r²SCAN gives Y2CoNiZn in Imm2 a magnetic moment per atom of 0.0 μB/atom. r²SCAN gives ordered SrCu3Ga0.5Al0.5 in R-3m a V_zz at the Al nucleus of -2.31 ×10²¹ V/m², an EFG asymmetry parameter η at the Al site of 0.01, a magnitude of the Al quadrupole coupling constant of 8.19 MHz and a highest-frequency Al NQR line of 2.46 MHz. AM05 gives Ba2AuSi in R3m a D(E) averaged from about 0.2 eV below to about 0.2 eV above E_F of 0.763 states/eV per atom and a mean carrier speed at the Fermi energy of 2.965 10⁵ m/s. HSE06 + SOC predicts that the Hg0.5Mg0.5S0.5Te0.5/InPSb (50% Sb) heterojunction (substrate: InP0.5Sb0.5(110)) (remark: this method failed a lab check: barrier for electrons) has a conduction band offset E_c(second layer) − E_c(first layer) of -0.027 eV.